First-principles data

cubic Rb2BiPuO6 (space group No. 225) by r2SCAN+U => number of 6d electrons per plutonium atom in filled states 1.7, occupied Pu 6d band center relative to the valence band maximum -3.45 eV, number of 5f electrons per plutonium atom in filled states 4.7, occupied Pu 5f band center relative to the valence band maximum -2.35 eV, number of 2p electrons per oxygen atom in filled states 4.7, occupied O 2p band center relative to the valence band maximum -2.36 eV
hexagonal Sc2TeSe (space group No. 194) by r²SCAN => cell volume per atom 22.6 Å³ per atom
Rb3Pb4F12 (space group Im-3) by r²SCAN => E_f -2.59 eV/atom
Ca2Pd2Sb (space group C2/c), (101) surface, ending in Pd over Ca by r²SCAN => surface relaxation Δz of the outer Pd atoms (relative to the slab center, outward positive) -0.31 Å
BaCa3Rh6Cu2 (space group R3m), -3.6% uniaxial strain along [0001], other dimensions held by r²SCAN => DOS near EF (about ±0.4 eV) 0.823 states/eV per atom, axial stress under uniaxial loading (tensile positive) -6.740 GPa
hexagonal MoSe2 (space group No. 187) by HSE06+D3 => CBM effective mass 0.55 m_0 [expt.: MoSe2 (P63/mmc): electron mass = 0.8 m_e (monolayer)]
CsRbPuO3 (space group C2/c) by r2SCAN+U => number of 5p electrons per cesium atom in filled states 5.9, occupied Cs 5p band center relative to the valence band maximum -8.33 eV, number of 4p electrons per rubidium atom in filled states 6.0, occupied Rb 4p band center relative to the valence band maximum -11.65 eV, number of 6d electrons per plutonium atom in filled states 1.6, occupied Pu 6d band center relative to the valence band maximum -3.02 eV
monoclinic Y2Bi2O7 (space group No. 8) by r²SCAN => EFG tensor eigenvalue Vzz for Y 10.6 ×10²¹ V/m², Y quadrupolar asymmetry parameter ηQ 0.85
FrY(BH4)4 (space group I41/a) by r²SCAN => EFG tensor eigenvalue Vzz for Fr -6.45 ×10²¹ V/m², Fr quadrupolar asymmetry parameter ηQ 0.00, EFG tensor eigenvalue Vzz for Y 1.90 ×10²¹ V/m², Y quadrupolar asymmetry parameter ηQ 0.00, EFG tensor eigenvalue Vzz for B -0.74 ×10²¹ V/m², B quadrupolar asymmetry parameter ηQ 0.19
monoclinic K3LiZr2Te6 (space group No. 12) by r2SCAN+rVV10 => absolute value of the nuclear quadrupole coupling constant of zirconium 3.23 MHz, Zr NQR frequency ν_NQR (highest line) 0.966 MHz
hematophanite (Pb4Fe3O8Cl) by r2SCAN+U => magnetic moment 0.00 μB per atom
W2Si (space group I4/mcm), Ga substituting for Si, 1 in 8 by r²SCAN => DOS near EF (about ±0.4 eV) 0.556 states/eV per atom